Computed values

MACE-MPA-0 (machine-learned potential) predicts that ScPt₂Si₂ [I4/mmm] has a cell volume V (10 atoms) of 162.3 Å³.

r²SCAN gives Y₄InN₅ [P2/m] a unit cell volume of 891.0 Å³ and a number of formula units Z of 6.

GGA-PBEsol gives ordered Al₀.₇₅Ga₀.₂₅Sb [P-43m] a unit cell volume (8 atoms) of 233.2 Å³.

PET-OMAD-S+D3(BJ) (machine-learned potential) gives ordered Cd₀.₅Zn₀.₅O [R3m] a cell volume (hexagonal axes, 12 atoms) of 162.4 Å³ and a volume per atom of 13.53 Å³.

rMS-RPBEl gives TiIrCu₂ [P4/mmm] a cell volume (4 atoms) of 52.81 Å³.

r²SCAN predicts that RbAsF₆ [R-3] has a cell volume V (hexagonal axes, Z = 3) of 361.0 Å³.

r²SCAN predicts that TiCu₂ [Cmcm] has a unit cell volume of 156.7 Å³, a number of atoms in the cell of 12 and a volume per atom of 13.06 Å³.

PBE+D4 predicts that Ga3Al3N5As [Cm] has a volume of the unit cell of 302.7 Å³, a number of atoms in the cell of 24 and a volume per atom of 12.61 Å³.

r²SCAN+rVV10 gives AgBiP₂Se₆ [P-31c] a volume of the unit cell of 519.6 Å³ and a number of atoms in the cell of 20.

r²SCAN gives ZrNbO₄ [I-4m2] a unit cell volume (Z = 2) of 165.3 Å³.

r²SCAN+rVV10 predicts that RbZnP [P63/mmc] has a unit cell volume (Z = 2) of 153.8 Å³ and a volume per atom of 25.64 Å³.

r²SCAN predicts that Na₁₂BiNb₃O₁₆ [R3m] has a cell volume (hexagonal axes) of 1181 Å³ and a number of atoms in the cell of 96.

r²SCAN+rVV10 gives LaAuN [C2/m] a unit cell volume of 243.4 Å³, a number of atoms in the cell of 12 and a volume per atom of 20.28 Å³.

r²SCAN+rVV10 gives Ag4I3Br [I-42m] a cell volume (16 atoms) of 532.8 Å³ and a volume per atom of 33.30 Å³.

GGA-PBEsol gives B8 AlAs a cell volume V (4 atoms) of 72.24 Å³ and a volume per atom of 18.06 Å³.

PET-OMat-S (machine-learned potential) gives CoCu₄ [P-1] a unit-cell volume of 58.07 Å³ and a number of formula units Z of 1.

optB86b-vdW gives wadeite-type K₂Si₄O₉ a cell volume of 364.5 Å³ and a number of formula units Z of 2.

HSE gives HfZrN₂O [I4mm] a unit-cell volume of 173.5 Å³ and a number of atoms in the cell of 10.

PET-OMAD-S (machine-learned potential) gives AlInGa₂Sb₄ [Pm] a volume of the conventional unit cell of 240.7 Å³ and a number of formula units Z of 1.

GGA-PBEsol gives BaFeRhO₆ [P312] (remark: doubtful) a unit cell volume of 123.6 Å³ and a number of atoms in the cell of 9.

GGA-PBEsol predicts that Sr₂SiO₄ [P2₁/m] has a volume of the unit cell (Z = 2) of 204.3 Å³.

PET-OMat-S (machine-learned potential) predicts that La₂SbSe [P4/mmm] has a volume of the conventional unit cell (Z = 1) of 127.6 Å³.

SCAN gives TaGe2 [P6222] a unit-cell volume of 142.2 Å³ and a number of atoms in the cell of 9.

HSE gives Ti₂Mo₃ [R-3m] a volume of the conventional unit cell (hexagonal axes) of 233.4 Å³ and a number of atoms in the cell of 15.

MACE-MPA-0+D3(BJ) (machine-learned potential) predicts that Be₃ZnTe₄ [R3m] has a conventional cell volume (hexagonal axes) of 569.5 Å³ and a number of atoms in the cell of 24.

PBE+D3(BJ) predicts that CdSnSb₂ [I-42d] has a cell volume V of 553.7 Å³ and a number of formula units Z of 4.

GGA-PBE gives Sn₂Zn₂Se₃Te [Pmmm] a volume of the conventional unit cell (8 atoms) of 201.5 Å³.

r²SCAN gives CsAgC₂ [P4₂/mmc] a unit cell volume of 242.1 Å³ and a number of formula units Z of 2.

r²SCAN gives Sr₂HoMoO₆ [P2₁/c] a volume of the conventional unit cell (Z = 2) of 275.8 Å³ and a volume per atom of 13.79 Å³.

GGA-PBEsol predicts that Zn₆SeS₂Te₃ [P31m] has a cell volume V of 287.6 Å³, a number of formula units Z of 1 and a volume per atom of 23.96 Å³.

GGA-PBEsol predicts that ordered WGe₀.₅Si₁.₅ [Amm2] has a cell volume (12 atoms) of 165.5 Å³ and a volume per atom of 13.79 Å³.

PET-OMAD-S (machine-learned potential) gives tetragonal CaC₂ a conventional cell volume (Z = 2) of 92.47 Å³ and a volume per atom of 15.41 Å³.